Simulation summary

Compound  Case  Theory  Remark  Vertical level above valence band (charge 0 to -1) [eV]  Vertical level below conduction band (charge 0 to -1) [eV]
amorphous Si-N-O (40 at.% N and 20 at.% O, balance Si)  Ge-for-Si substitution, site average  HSE06  this method missed its lab check in oxides; a learned potential made the glass; only 1 of 6 sites gave a value  5.14  -0.52